| crystal | symmetry | method | result |
|---|---|---|---|
| BaSbF7 | P-1 | r2SCAN | root-mean-square displacement of Ba along one axis at 0 K 0.041 Å; root-mean-square displacement of Sb along one axis at 0 K 0.037 Å; root-mean-square displacement of F along one axis at 0 K 0.070 Å |
| SnV3O8 | P1 | r2SCAN+U | root-mean-square displacement of Sn along one axis at 0 K 0.030 Å; root-mean-square displacement of V along one axis at 0 K 0.036 Å; root-mean-square displacement of O along one axis at 0 K 0.053 Å |
| Y2MnScS6 | P21/c | r2SCAN | root-mean-square displacement of Y along one axis at 0 K 0.043 Å; root-mean-square displacement of Mn along one axis at 0 K 0.045 Å; root-mean-square displacement of Sc along one axis at 0 K 0.047 Å; root-mean-square displacement of S along one axis at 0 K 0.052 Å |
| AgFeO2 (silver ferrite) | C2/c | r2SCAN+U | root-mean-square displacement of Ag along one axis at 0 K 0.043 Å; root-mean-square displacement of Fe along one axis at 0 K 0.041 Å; root-mean-square displacement of O along one axis at 0 K 0.054 Å |